Q: What does r2SCAN+rVV10 give for F₆NbZn (Pnma)?
A: The unit-cell volume (Z = 4) is 365.8 Å³.

Task: estimate the vdW-DF-C09 result for CuGaSe₄Zn₂ (Amm2).
Answer: volume of the conventional unit cell (16 atoms) 365.6 Å³ and volume per atom 22.85 Å³